Task: estimate the r²SCAN result for monoclinic CaTeO$_{3}$ (space group P2$_{1}$) (remark: signs depend on the cell's orientation).
Answer: r$_{32}$^el -0.36 pm/V, r$_{22}$^el -0.69 pm/V, r$_{43}$^el -0.36 pm/V, r$_{41}$^el 0.14 pm/V, r$_{61}$^el 0.06 pm/V and r$_{52}$^el 0.15 pm/V